Computed values

Y2Ir12Si7 (space group P-6, no. 174) was studied in r²SCAN, where its cell volume V (Z = 1) equals 313.5 Å³. Within r²SCAN, KLiZnTe2 (space group Cm, no. 8) is found to have a volume of the conventional unit cell (Z = 2) of 294.5 Å³.